Computed values

formula; symmetry; functional; result
CNb₂V; #194; DFT-PBEsol; cell volume (Z = 2) 111.1 Å³
GaNbNi; #216; DFT-PBEsol; volume of the unit cell (12 atoms) 183.3 Å³
Al₂CaRh₂; #129; DFT-PBEsol; "cell volume 177.6 Å³; number of atoms in the cell 10; volume per atom 17.76 Å³"
AuCuSc; #63; DFT (r2SCAN); "cell volume V 207.0 Å³; number of formula units Z 4; volume per atom 17.25 Å³"
AuSc₂Tl; #123; mBEEF; "unit cell volume 85.17 Å³; number of formula units Z 1"
BeNi₂Si; #123; DFT (r2SCAN); "unit cell volume 39.28 Å³; number of formula units Z 1"
CaGeN; #129; DFT (r2SCAN); unit-cell volume (Z = 2) 95.22 Å³
Ca₂CoNPt; #123; hybrid DFT (HSE06); "conventional cell volume 86.87 Å³; number of atoms in the cell 5"
PdZnSb2; P-3m1; vdW-DF2; "unit cell volume 100.7 Å³; number of formula units Z 1; volume per atom 25.17 Å³"
CuLaSiTe₄; #9; HSE06+D3; "conventional cell volume (Z = 4) 802.5 Å³; volume per atom 28.66 Å³"
KLiNb₂S₆; #155; DFT-PBEsol; unit-cell volume (hexagonal axes, 30 atoms) 614.6 Å³
GaLi₂Pd; #216; DFT (r2SCAN); "cell volume V 220.2 Å³; number of atoms in the cell 16"
CdCl₃Tl; #123; r²SCAN+rVV10; "unit cell volume 129.1 Å³; number of atoms in the cell 5"
Hg₅S₂Se₃; #44; PET-MAD-S 1.6 (machine-learned potential); "cell volume 565.5 Å³; number of formula units Z 2"
Ni₄TiW; #12; DFT-PBEsol; unit cell volume (12 atoms) 143.2 Å³
AsBaSb; #38; r²SCAN+rVV10; "cell volume (12 atoms) 385.1 Å³; volume per atom 32.09 Å³"